Task: estimate the r2SCAN meta-GGA result for AlCa2Si (#38).
Answer: CIELAB lightness 73, CIELAB a* 6, b* (CIELAB color) 4 and chroma (C*_ab) 7

Task: estimate the SCAN result for wolframite-type magnesium tungsten oxide.
Answer: elastic stiffness constant C33 312 GPa, elastic stiffness constant C44 74.1 GPa and elastic stiffness constant C66 42.5 GPa

Task: estimate the HSE06 hybrid DFT result for a nitrogen atom occupying an oxygen site in amorphous Zr18.18Al18.18O63.64 (at.%) (mean across sites) (remark: this method missed its lab check; a learned potential made the glass).
Answer: E_vert(0→-1) referenced to the valence band maximum 3.56 eV, vertical trap depth below the conduction band edge for q = 0 → -1 1.71 eV, E_vert(-1→0) referenced to the valence band maximum 0.41 eV and vertical trap depth below the conduction band edge for q = -1 → 0 4.86 eV

Q: What does r2SCAN meta-GGA give for TaZr2Sc3N6 (#12)?
A: The mean net atomic charge of Sc from Bader analysis is 1.79 e, the mean net atomic charge of Zr from Bader analysis is 2.05 e, the mean net atomic charge of Ta from Bader analysis is 2.11 e and the mean net atomic charge of N from Bader analysis is -1.93 e.

Task: estimate the HSE06 hybrid DFT result for BiInRb2Br5Cl (#1).
Answer: highest Γ-point phonon frequency of the simulation cell 185.0 cm-1 and alloy formation enthalpy from the R3 parent compounds Rb2InBiCl6 and Rb2InBiBr6 0.337 meV per atom

Task: estimate the r2SCAN+rVV10 result for SnNp3Cs3Se8 (#166).
Answer: calculated band gap E_g 0.00 eV

Q: What does r2SCAN+rVV10 give for ScLaSe3 (#62)?
A: The hull distance is 21 meV per atom, the atomisation energy per atom is 5.48 eV per atom and the mass density is 5.74 g/cc.

Q: What does r2SCAN+rVV10 give for Li3LaTe3 (R-3)?
A: The minimum Li–Te interatomic distance is 2.78 Å and the minimum La–Te interatomic distance is 3.21 Å.

Task: estimate the r2SCAN+U result for CaFe2P2O8 (#15).
Answer: electron band mass 10.00 mₑ

Task: estimate the r2SCAN+rVV10 result for RaPH (#160) (remark: without LO-TO splitting).
Answer: highest optical phonon frequency at Γ 2202 cm-1

Q: What does r2SCAN+U ΔSCF, scaled to measurement give for Sr3LaB3O9 (#148)?
A: The estimated position of the lowest-energy 4f–5d absorption of trivalent cerium is 2.67 eV.

Task: estimate the DFT (PBEsol) result for K4Tl3CsS4 (#6) (remark: doubtful: the cell and its end members may not have kept one structure).
Answer: alloy formation enthalpy from the Pnma parent compounds CsKS and TlKS 15.30 meV per atom